First-principles data

We ran r²SCAN+rVV10 with HSE06 band edges on a Se-on-Hg antisite (Se_Hg) in MgHg3Se4 (P-43m, cubic) and found that its charge-state transition level (2+/1+) referenced to the VBM is 0.29 eV, its charge-state transition level (2+/1+) under the CBM is 0.48 eV, its charge-state transition level (1+/0) referenced to the VBM is 0.36 eV and its charge-state transition level (1+/0) under the CBM is 0.41 eV.
When a vacant Se site (Va_Se) in K2GeSe3 (P-1, triclinic) (2i site at (0.37, 0.81, 0.92)) is calculated with r²SCAN+rVV10 with HSE06 band edges (remark: further charges may be stable), the charge-state transition level (2+/1+) referenced to the VBM is 0.20 eV, the charge-state transition level (2+/1+) under the CBM is 2.47 eV, the charge-state transition level (1+/0) referenced to the VBM is 0.66 eV and the charge-state transition level (1+/0) under the CBM is 2.01 eV.
When a Zr self-interstitial (Zr_i) in Lu2ZrO5 (Cmcm, orthorhombic) is calculated with r²SCAN with HSE06 band edges (remark: further charges may be stable), the charge-state transition level (1+/0) referenced to the VBM is 4.74 eV and the charge-state transition level (1+/0) under the CBM is 1.06 eV.
We ran DD-RSH-CAM on a vacant O site (Va_O) in LiInMo3O8 (P3m1, trigonal) (3d position, fractional coordinates 0.16, 0.84, 0.78) and found that its charge-state transition level (2+/1+) referenced to the VBM is 1.36 eV, its charge-state transition level (2+/1+) under the CBM is 1.78 eV, its charge-state transition level (1+/0) referenced to the VBM is 1.46 eV, its charge-state transition level (1+/0) under the CBM is 1.68 eV, its charge-state transition level (0/1−) referenced to the VBM is 2.42 eV and its charge-state transition level (0/1−) under the CBM is 0.72 eV.
When a Ti-on-Zr antisite (Ti_Zr) in Zr5Ti7O24 (Pc, monoclinic) (Wyckoff site 2a, x = 0, y = 0.08, z = 0) is calculated with DFT-HSE06, the charge-state transition level (2+/0) referenced to the VBM is 0.89 eV and the charge-state transition level (2+/0) under the CBM is 3.95 eV.
We ran r²SCAN+rVV10 with HSE06 band edges on a W-on-Se antisite (W_Se) in 2H-tungsten diselenide (P6_3/mmc, hexagonal) (remark: further charges may be stable) and found that its charge-state transition level (1+/0) referenced to the VBM is 0.70 eV, its charge-state transition level (1+/0) under the CBM is 0.80 eV, its charge-state transition level (0/1−) referenced to the VBM is 1.07 eV and its charge-state transition level (0/1−) under the CBM is 0.43 eV.
When Cu vacancy in Cu2CdSiSe4 (Pmn21) is calculated with DFT-HSE06, the charge-state transition level (0/1−) referenced to the VBM is 0.07 eV and the charge-state transition level (0/1−) under the CBM is 1.50 eV.
We ran DFT-HSE06 on a K-on-Zr antisite (K_Zr) in K2Zr(BO3)2 (R-3m, rhombohedral) and found that its charge-state transition level (2−/3−) referenced to the VBM is 1.53 eV and its charge-state transition level (2−/3−) under the CBM is 3.77 eV.